Calculated properties

Compound, Symmetry, Method, Remark, Total spin moment [μB/formula unit]
CoCuAuAgSn4, No. 8, HSE06 hybrid DFT, another spin order may be lower, 1.21
FeB2O4, P21/c, r2SCAN+U, -, 0.00